Calculated properties

1. trigonal GeSb4Te4 [P-3m1], neutral tellurium monovacancy (V_Te): r2SCAN+rVV10 change in net spin moment caused by a single vacancy 0.00 Bohr magnetons
2. monoclinic Sr8Bi3AsTe2 [C2], neutral tellurium monovacancy (V_Te): r2SCAN+rVV10 change in net spin moment caused by a single vacancy 0.00 Bohr magnetons
3. WMo2Ni3Pd3 [Pmmm], neutral Ni vacancy: r2SCAN change in net spin moment caused by a single vacancy 0.00 Bohr magnetons
4. hexagonal NiW4S8 [P6_3mc], neutral nickel monovacancy (V_Ni): r2SCAN change in net spin moment caused by a single vacancy 0.00 Bohr magnetons
5. Ni6Pt5 [P1], neutral Ni vacancy: r2SCAN change in net spin moment caused by a single vacancy -0.85 Bohr magnetons
6. monoclinic Zn4V2O9 [P2_1], neutral vanadium monovacancy (v_V): r2SCAN+U change in net spin moment caused by a single vacancy 1 Bohr magnetons
7. monoclinic Ag2HgGeSeS3 [Pc], neutral sulfur monovacancy (V_S): r2SCAN+rVV10 change in net spin moment caused by a single vacancy 0.00 Bohr magnetons
8. monoclinic Ca3RuO6 [P2_1/c], neutral oxygen monovacancy (V_O): r2SCAN change in net spin moment caused by a single vacancy 2 Bohr magnetons
9. cubic YNi3Al4O12 [Im-3], neutral oxygen monovacancy (V_O): r2SCAN change in net spin moment caused by a single vacancy 0.00 Bohr magnetons
10. U3Zr5N8 [R-3m], neutral N vacancy: r2SCAN change in net spin moment caused by a single vacancy 1.25 Bohr magnetons
11. W2AlB2 [P4/mbm], neutral Al vacancy: r2SCAN change in net spin moment caused by a single vacancy 0.00 Bohr magnetons
12. hexagonal ZnHf3N2 [P6_3/mmc], neutral zinc monovacancy (V_Zn): r2SCAN change in net spin moment caused by a single vacancy 0.00 Bohr magnetons
13. orthorhombic Pd2In [Pnma], neutral palladium monovacancy (V_Pd): r2SCAN change in net spin moment caused by a single vacancy 0.00 Bohr magnetons
14. triclinic KLiCa2Mg2Mn2V2(PO4)6 [P1], neutral manganese monovacancy (v_Mn): r2SCAN+U change in net spin moment caused by a single vacancy -3 Bohr magnetons
15. orthorhombic Cu2MgIn2S5 [C222_1], neutral copper monovacancy (V_Cu): r2SCAN change in net spin moment caused by a single vacancy 0.00 Bohr magnetons